Computed values

Nb2AsP [Pc] by PET-OMat-S+D3(BJ) (machine-learned potential) => unit cell volume 131.5 Å³, number of atoms in the cell 8, volume per atom 16.44 Å³
CO5Zn3 [#1] by r2SCAN+rVV10 => unit cell volume (72 atoms) 750.2 Å³
Ga3AlP4 [Cm] by PET-OMAD-S (machine-learned potential) => volume of the conventional unit cell 323.3 Å³, number of formula units Z 2
Y-Co-Al compound YCoAl5 [#123] by r2SCAN-L => unit cell volume 118.2 Å³, number of atoms in the cell 7
kesterite CZTSe [#82] by DFT-HSE06 => unit cell volume (16 atoms) 375.2 Å³, volume per atom 23.45 Å³
Mg-Hf-Ni compound Mg3HfNi8 [#160] by DFT-r2SCAN => volume of the conventional unit cell (hexagonal axes, Z = 3) 464.4 Å³
Al3Ga2O11SrTa [#186] by DFT-r2SCAN => unit cell volume (Z = 2) 376.2 Å³
Bi3InTa4O16 [P2] by r2SCAN+rVV10 => unit cell volume (24 atoms) 318.5 Å³, volume per atom 13.27 Å³
Cd3SeTe4Zn2 [#1] by PET-MAD-S 1.6 (machine-learned potential) => conventional cell volume 310.9 Å³, number of atoms in the cell 10
simple cubic Bi [Pm-3m] by SevenNet-l3i5 (machine-learned potential) => cell volume V (1 atom) 35.18 Å³, volume per atom 35.18 Å³
strontium chromium nitride Sr3CrN3 [#176] by DFT-PBE => unit-cell volume (Z = 2) 278.7 Å³
C6F2NaTa6 [#115] by DFT-r2SCAN => unit cell volume 178.7 Å³, number of atoms in the cell 15
lithium calcium copper phosphide Li2CaCu2P2 [#166] by DFT-HSE06 => volume of the conventional unit cell (hexagonal axes) 327.4 Å³, number of formula units Z 3
Ti-Au-Al compound TiAuAl [#71] by DFT-PBEsol => unit cell volume 190.7 Å³, number of atoms in the cell 12, volume per atom 15.89 Å³
ISSbSnTe [#166] by r2SCAN+rVV10 => conventional cell volume (hexagonal axes, 30 atoms) 942.0 Å³
BCuHg2S2Se2 [#31] by DFT-HSE06 => unit-cell volume (Z = 2) 336.9 Å³
alpha-lithium oxide by DFT-PBE => conventional cell volume 99.00 Å³, number of formula units Z 4
cesium chromium chloride Cs2CrCl6 [#186] by r2SCAN+U+rVV10 => unit cell volume (Z = 2) 506.2 Å³
aluminum gallium arsenide Al4GaAs5 [#8] by GFN1-xTB (tight binding) => volume of the unit cell 442.0 Å³, number of atoms in the cell 20
delta-hafnium nitride by DFT-PBEsol => cell volume V (Z = 4) 90.95 Å³
tetragonal BiOBr [P4/nmm] by r2SCAN+rVV10 => unit cell volume 125.3 Å³, number of formula units Z 2
CeHO5S [#14] by r2SCAN+U => volume of the conventional unit cell 378.2 Å³, number of atoms in the cell 32
B2NP [Amm2] by PET-OMat-S+D3(BJ) (machine-learned potential) => volume of the unit cell 289.3 Å³, number of atoms in the cell 24
Co3Ag2Cu2 [I4mm] by EAM (force field) => cell volume 186.8 Å³, number of atoms in the cell 14
HgLi2Se4Si [#82] by r2SCAN50 => cell volume V (16 atoms) 379.8 Å³
hafnium nickel boride Hf4NiB [#12] by DFT-r2SCAN => unit cell volume 410.2 Å³, number of atoms in the cell 24
zirconium niobium nitride ZrNbN2 [#59] by r2SCAN+D3(BJ) => unit cell volume 90.02 Å³, number of atoms in the cell 8
TiNbSe4 [P2/m] by r2SCAN+D3(BJ) => conventional cell volume 131.0 Å³, number of formula units Z 1, volume per atom 21.83 Å³
tantalum cobalt germanide TaCo6Ge6 [#191] by DFT-r2SCAN => cell volume V (Z = 1) 164.5 Å³
hafnium phosphide Hf3P [#82] by DFT-r2SCAN => conventional cell volume 606.7 Å³, number of formula units Z 8
GaPSiTe [#156] by r2SCAN+rVV10 => unit cell volume 99.93 Å³, number of atoms in the cell 4, volume per atom 24.98 Å³
aluminum boride Al2B5 [#166] by DFT-r2SCAN => cell volume V (hexagonal axes) 179.3 Å³, number of atoms in the cell 21